First-principles data

GeH6N2S3Zn (R3), start: r²SCAN
functional: GW (G0W0 from r2SCAN)
calculated Eg: 4.80 eV

Nb6CrGa2 (P-62m)
functional: r2SCAN meta-GGA
free-carrier plasma energy without interband screening: 3.54 eV
minimum unscreened ħω_p over polarizations: 2.37 eV
energy of the lowest plasmon mode: 19.92 eV
solar-weighted absorptance of an optically thick sample: 39 %
luminous transmittance T_lum for a 10 nm thin film: 19 %
width of the energy range where the principal components of Re ε differ in sign: 0.00 eV